DFT results

Task: estimate the HSE06 result for Ru3Co3Ni (I4mm, No. 107) (under biaxial strain of -4.5% in the (001) plane).
Answer: density of states within about 0.2 eV of the Fermi energy 0.460 states/eV per atom and largest atomic spin magnetic moment 2.133 μ_B

Q: What does r2SCAN+rVV10 give for Fm-3m LiBr(100) on I-42d CdSnP2(100)?
A: The interfacial work of separation is 0.136 J/m2, the minimum atom–atom distance between film and substrate is 2.57 Å and the interfacial dipole is -0.626 eV.

Task: estimate the r2SCAN result for CuF3 (R-3c).
Answer: energy above the convex hull 0.0 meV atom⁻¹, E_coh 3.30 eV per atom and crystallographic density Dx 4.52 g/cm^3

Q: What does r2SCAN+rVV10 give for TlTaO3 (P-31c, No. 163)?
A: The me* in the ab plane is 0.48 m_0 and the conduction-band effective mass along c is 0.62 m_0.